Simulation summary

| Formula | Space group | Theory | Remark | Result |
|---|---|---|---|---|
| Sn2TiBiO6 | Fm-3m | PBEsol | - | unit cell volume 551.9 Å³; number of formula units Z 4 |
| HfInPo | P21/m | r2SCAN+rVV10 | - | unit cell volume (36 atoms) 962.3 Å³ |
| CuMgLiSi | F-43m, cubic | PBE | - | unit cell volume (16 atoms) 223.7 Å³; volume per atom 13.98 Å³ |
| Ni | Fm-3m | rev-vdW-DF2 | - | unit cell volume 42.61 Å³; number of atoms in the cell 4 |
| Pt6Co2FeHf3 | C2/m, monoclinic | PBEsol | doubtful: it relaxed to a cell whose proportions differ from the given one's by over 8% | unit cell volume 355.3 Å³; number of atoms in the cell 24 |
| Ag3Cu | P-6m2, hexagonal | LDA | - | unit cell volume (Z = 1) 59.68 Å³ |
| HgCdTl4S4 | P2/m, monoclinic | PBEsol | - | unit cell volume (10 atoms) 265.8 Å³; volume per atom 26.57 Å³ |
| Tb5SbTe5 | C2/m | r2SCAN+rVV10 | - | unit cell volume 693.2 Å³; number of atoms in the cell 22 |
| Sn3RhRu2Mg3 | P-62m, hexagonal | r2SCAN | - | unit cell volume (Z = 1) 157.2 Å³ |
| ZnCuAgBa | R3m, rhombohedral | PBEsol | - | unit cell volume (hexagonal axes) 282.0 Å³; number of formula units Z 3 |
| Pd2BaSb2 | P4/mmm, tetragonal | rev-vdW-DF2 | - | unit cell volume (Z = 1) 132.7 Å³ |
| Ga5P4Sb | R3m, rhombohedral | PBEsol | - | unit cell volume (hexagonal axes) 649.8 Å³; number of formula units Z 3; volume per atom 21.66 Å³ |
| Zn3Ca2SSe4 | R3m, rhombohedral | LDA | - | unit cell volume (hexagonal axes, Z = 3) 740.4 Å³; volume per atom 24.68 Å³ |
| Bi2Sn2La5 | Cmce, orthorhombic | r2SCAN | - | unit cell volume (Z = 4) 1239 Å³ |
| Sn2Na | C2/m, monoclinic | r2SCAN | - | unit cell volume 1418 Å³; number of atoms in the cell 48; volume per atom 29.55 Å³ |
| EuTe2 | P4/nmm | r2SCAN+rVV10 | - | unit cell volume (Z = 2) 185.3 Å³; volume per atom 30.88 Å³ |